Crystal; Symmetry; Case; Functional; Result; observed
Si₃Ge₅; Pmm2, no. 25; -; HSEsol; theoretical minimum direct energy gap 1.120 eV; -
W₃MoO₁₂; I4mm, no. 107; +1% (110) biaxial strain; HSE06; "theoretical minimum direct energy gap 1.466 eV; elastic strain energy 1.602 meV atom⁻¹; average in-plane normal stress (+ tensile, − compressive) 2.095 GPa"; -
Al₂AsBi; I4̄2d, no. 122; -; HSE06; theoretical minimum direct energy gap 1.320 eV; -
27R-silicon carbide; -; +0.8% (0001) biaxial strain; HSE06; theoretical minimum direct energy gap 4.189 eV; unstrained SiC (3C, F-43m): smallest direct gap = 6.0 eV (298 K)
GaBiTe; Pnma, no. 62; -; M06-2X; theoretical minimum direct energy gap 3.089 eV; -
Ga5Al3As8; R3m; -; HLE16; theoretical minimum direct energy gap 1.076 eV; -
MgCd₂Hg₂Te₅; Imm2, no. 44; -; HSE06; theoretical minimum direct energy gap 1.082 eV; -
aluminium niobate; P2/c, no. 13; -1% (100) biaxial strain; HSE06; theoretical minimum direct energy gap 4.964 eV; -
Zn₃S₂Se; P6₃mc, no. 186; -; PBEsol; theoretical minimum direct energy gap 1.565 eV; -
Cs₂MgC₂O₆; R3̄m, no. 166; -; revM11; theoretical minimum direct energy gap 9.317 eV; -
GeSiO₄; Cmmm, no. 65; -; HSE06; theoretical minimum direct energy gap 5.261 eV; -
CsSbTe₂; R3m, no. 160; -; PBEsol; theoretical minimum direct energy gap 1.121 eV; -